Calculated properties

rev-vdW-DF2 predicts that V3Te2Se4 (Cm) (+2% uniaxial strain along [010], other dimensions held) has a density of electronic states g(E) within roughly 0.2 eV on either side of the Fermi level of 0.559 states/eV per atom, an E(ε) − E(0) of 2.702 meV per atom and a σ_uniaxial (tensile > 0) of 2.158 GPa.
v2-sregTM predicts that 1T-TiS2 ([1-100]–[11-20] shear strain: +4.5%) has a density of electronic states g(E) within roughly 0.2 eV on either side of the Fermi level of 0.103 states/eV per atom.
HSE06 hybrid DFT gives Ir2CuZn3 (Cmmm) a density of electronic states g(E) within roughly 0.2 eV on either side of the Fermi level of 0.132 states/eV per atom.
r2SCAN meta-GGA gives the (1 0 1) surface of Zr4CoGa (P4/mcc) (6.2 Å thick film) a density of electronic states g(E) within roughly 0.2 eV on either side of the Fermi level of 1.097 states/eV per atom.
rev-vdW-DF2 gives LaPdPb2Si (I4mm) (same cell size and shape as LaPdGe2Si) a density of electronic states g(E) within roughly 0.2 eV on either side of the Fermi level of 0.257 states/eV per atom.
WC gives Ti4CuAg (Cmmm) a density of electronic states g(E) within roughly 0.2 eV on either side of the Fermi level of 0.628 states/eV per atom.
N12 gives the (10-10) surface of MoIr3 (P63/mmc) (14.2 Å film) a density of electronic states g(E) within roughly 0.2 eV on either side of the Fermi level of 0.809 states/eV per atom.
DFT-LDA gives CdGeN2 (I-4m2) a density of electronic states g(E) within roughly 0.2 eV on either side of the Fermi level of 0.101 states/eV per atom.